First-principles data

K3NdPm2Te6 (space group C2/m) by r2SCAN+rVV10 shifted to the HSE06 gap -> refractive index at 589 nm (perpendicular to the ab plane) 2.62, refractive index at 589 nm (along b) 2.97, refractive index at 589 nm (along a) 2.97
CaCrTeO6 (space group P-31c), (0001) slab, top layer a half layer of Ca, then 3 O by r2SCAN meta-GGA -> filled surface states above valence top 0.32 eV, tensile surface stress averaged over directions -1.6 N/m
Pt2AuIn4 (space group R-3m) by r2SCAN meta-GGA -> mean Bader charge (Pt) -1.15 e, mean Bader charge (Au) -0.66 e, mean Bader charge (In) 0.74 e
scheelite-type PWO (space group I4_1/a), at the r²SCAN equilibrium geometry by QSGW with the vertex -> calculated band gap 5.56 eV; vs observed: band gap = 3.9 eV (scheelite)
CsGaCdCl6 (space group P312) by HSE06+BSE -> binding energy of the lowest direct exciton 1.521 eV, energy of the lowest bright exciton 3.982 eV, refractive index at 589 nm with excitons 1.834
HoPSe2S2 (space group P-1) by r2SCAN+rVV10 shifted to the HSE06 gap -> refractive index at 589 nm (at 29° from c) 2.47, refractive index at 589 nm (at 31° from b) 2.60, refractive index at 589 nm (at 12° from a) 2.68
V3P (space group I-4) by r2SCAN meta-GGA -> reflectance (450 nm) 56 %, reflectance (550 nm) 59 %, reflectance (633 nm) 60 %, reflectance (650 nm) 60 %
LiMn(CO3)2 (space group P-1), absolute temperature 300 K by r2SCAN+U -> cubic forces at classical thermal displacements percent of harmonic 13, four phonon percent of heat carrying phonons scattering 19
PdNi2InSb (space group P3m1), +1% biaxial strain in the (0001) plane by HSE06 hybrid DFT -> volume 16.5 Å³/atom
CaBiCoSc2I4 (space group R3m), (0001) slab, NM calculation by r2SCAN+rVV10 -> surface energy 0.10 J/m2
Y2ZrSe5 (space group Cmcm) by r2SCAN+rVV10 -> electrons per atom (filled shells, Y 4d) 1.8, electrons per atom (filled shells, Zr 4d) 2.6, electrons per atom (filled shells, Se 4p) 4.7, band centre from the valence band top (filled shells, Se 4p) -2.31 eV
ScZnGa6 (space group Cmmm) by r2SCAN meta-GGA -> states at the Fermi level per eV per atom of its element (Sc 3d) 0.50, states at the Fermi level per eV per atom of its element (Zn 3d) 0.012, states at the Fermi level per eV per atom of its element (Ga 4s) 0.095, states at the Fermi level per eV per atom of its element (Ga 4p) 0.23
PdPtSn2S8 (space group P-1) by SevenNet-l3i5+D3(BJ) (machine-learned potential) -> shear modulus (Hill average) 17.01 GPa, Young's modulus (Hill average) 45.57 GPa, highest zone-centre vibration of the computed cell 335.5 cm⁻¹, energy of mixing from PdSnS4 and PtSnS4 in the C2/m structure -3.559 meV/atom, Poisson's ratio (Hill average) 0.339
Bi3SeCl7 (space group P3m1) by r2SCAN+rVV10 -> mean electron mass 0.56 m_e
ordered AgIn0.5Al0.5O2 (space group P-3m1), silver-on-indium antisite by r2SCAN with HSE06 band edges -> unpaired electrons (charge +2) 0.00, unpaired electrons (charge +1) 1, unpaired electrons (charge 0) 2, unpaired electrons (charge -1) 1
Bi6ZnO7(PO4)2 (space group C2), O vacancy, site 4c at 0.03 0.23 0.16 by r2SCAN with HSE06 band edges (remark: further charges may be stable) -> zero phonon line (hole capture at charge 0) 2.53 eV, relaxation energy (hole capture at charge 0) 1.14 eV, mean phonon energy (hole capture at charge 0) 34 meV, lower bound on the Huang Rhys factor (hole capture at charge 0) 33.1, classical barrier to nonradiative capture (hole capture at charge 0) 0.42 eV, emission peak if radiative (hole capture at charge 0) 1.38 eV
Mn2GeCl6 (space group C2/m) by r2SCAN+U+rVV10 -> net moment 0.00 μB/atom
La2MgZrO6 (space group R-3) by r2SCAN meta-GGA -> calculated least direct gap 4.86 eV
Ba2LuO3Br (space group P4/nmm) by r2SCAN meta-GGA -> energy of formation -3.19 eV/atom
CaRh2GaSn (space group P4/nmm) by r2SCAN meta-GGA -> plasma frequency 3.98 eV, rms Fermi velocity 4.79 ×10⁵ m/s, resistivity times mean free path 16.9 ×10⁻¹⁶ Ω m², lowest plasma frequency 3.07 eV, highest plasma frequency 4.36 eV, resistivity times mean free path along best axis 14.0 ×10⁻¹⁶ Ω m²
Cd2SbCl (space group I-42d) by r2SCAN+rVV10 shifted to the HSE06 gap -> refractive index at long wavelengths 2.68, electronic permittivity 7.21, refractive index at 589 nm 3.03, birefringence at long wavelengths 0.269, birefringence at 589 nm 0.390, onset of direct absorption at 1 per μm 1.30 eV
ZrSe2Cl12 (space group Fdd2) by r2SCAN+rVV10 -> energy above hull 0.0 meV/atom, cohesive energy 2.89 eV/atom, density 2.83 g/cm³
C4H12Cu3Mo2N2O10 (space group P-1) by r2SCAN+U+rVV10 -> electrons per atom (filled shells, Mo 4d) 3.4, band centre from the valence band top (filled shells, Mo 4d) -5.00 eV, electrons per atom (filled shells, C 2p) 2.9, band centre from the valence band top (filled shells, C 2p) -5.61 eV, electrons per atom (filled shells, O 2p) 4.9, band centre from the valence band top (filled shells, O 2p) -3.74 eV
Ta2FeB2 (space group Cmmm) by r2SCAN meta-GGA -> field gradient Vzz (B) -0.15 ×10²¹ V/m², field gradient's asymmetry (B) 0.21, quadrupole coupling size (B) 0.147 MHz, highest NQR line (B) 0.074 MHz
CaFe2Al2C (space group P4/mmm) by r2SCAN meta-GGA -> net moment 0.00 μB/atom
SrNiSn2 (space group Cmcm) by r2SCAN meta-GGA -> states at Fermi level with spin-orbit coupling 0.49 per eV per atom
Janus SnSeS (space group P3m1) by HSE06 with spin–orbit coupling -> undoped carriers of each sign (900 K) 2.3e+16 per cm³
La3AgAu (space group Cmcm) by r2SCAN meta-GGA -> shear modulus 20.1 GPa, Young's modulus 52.5 GPa, Poisson ratio 0.31, density 8.07 g/cm³, hydrostatic bulk modulus 44.7 GPa, universal anisotropy index 0.11
Sr3ZnGe2O8 (space group P-3m1) by r2SCAN meta-GGA -> energy above hull 59 meV/atom, cohesive energy 5.12 eV/atom, density 5.25 g/cm³
Pd5CdP (space group P4/mmm), (001) slab, top layer 2 Pd, then P by r2SCAN meta-GGA -> work function 5.01 eV
Li2ZnGeTe4 (space group I-42m) by rev-vdW-DF2 -> mean electron mass 0.20 m_e
potassium manganese phosphate (space group P-1) by r2SCAN+U -> mean electron mass 0.54 m_e